Simulation summary

Within HSE06+D3, HgZnSeS (space group R3m) is found to have a volume of the conventional unit cell (hexagonal axes) of 281.8 Å³ and a number of formula units Z of 3. Within r2SCAN, orthorhombic scandium iridium silicide ScIrSi₂ (space group Pnma) is found to have a volume of the conventional unit cell of 267.7 Å³ and a number of atoms in the cell of 16.